CuFeZn4 in #12
functional: DFT-r2SCAN
electrons per atom (filled shells, Fe 3d): 6.9
band centre from the Fermi level (filled shells, Fe 3d): -2.67 eV
electrons per atom (filled shells, Cu 3d): 9.8
band centre from the Fermi level (filled shells, Cu 3d): -3.46 eV
electrons per atom (filled shells, Zn 3d): 10
band centre from the Fermi level (filled shells, Zn 3d): -7.89 eV

Ca2N2Zn in #139, holes
functional: HSE06+SOC
Seebeck coefficient at 900 K (doping 1e+18 per cm³): 724 μV/K
Seebeck coefficient at 900 K (doping 1e+19 per cm³): 527 μV/K
Seebeck coefficient at 900 K (doping 1e+20 per cm³): 330 μV/K
Seebeck coefficient at 900 K (doping 1e+21 per cm³): 144 μV/K

Pt in contact with BP(110)
functional: DFT-r2SCAN
interface energy: -0.0133 J/m²

BaSnSi3O9 in P-6c2
functional: DFT-r2SCAN
hole mass (in the ab plane): 6.8 m_e
hole mass (along c): 1.7 m_e

SnSr2 in #225
functional: DFT-HSE06
calculated smallest direct gap: 0.916 eV

hafnium silicon oxynitride glass (Si/(Hf+Si) = 0.38, N/(N+O) = 0.37)
functional: r²SCAN+rVV10
remark: a learned potential made the glass; this method failed its lab check; its conductivities tend to be low
Allen-Feldman thermal conductivity at 300 K: 0.676 W/(m K)
thermal diffusivity at 300 K: 0.296 mm²/s

Na2O in P-3m1
functional: DFT (LDA)
calculated band gap: 0.65 eV

AlSc3Zn2 in #65
functional: DFT-r2SCAN
states at the Fermi level per eV per atom of its element (Sc 3d): 1.29
states at the Fermi level per eV per atom of its element (Zn 3d): 0.029
states at the Fermi level per eV per atom of its element (Al 3p): 0.24

C6H16N4O6 in #14
functional: r²SCAN+rVV10
energy above hull: 377 meV/atom
cohesive energy: 4.08 eV/atom
density: 1.61 g/cm³

FNSi in #31, CB electrons
functional: r²SCAN+SOC
Seebeck coefficient at 300 K (doping 1e+18 per cm³): -586 μV/K
Seebeck coefficient at 300 K (doping 1e+19 per cm³): -388 μV/K
Seebeck coefficient at 300 K (doping 1e+20 per cm³): -193 μV/K
Seebeck coefficient at 300 K (doping 1e+21 per cm³): -42 μV/K

GeNi3 in #194
functional: DFT-r2SCAN
density: 9.36 g/cm³
energy above competing phases: 34 meV/atom
cohesive energy: 4.67 eV/atom
states at Fermi level: 0.52 per eV per atom

MnO3Zn in #148
functional: r²SCAN+U
volume: 9.8 Å³ per atom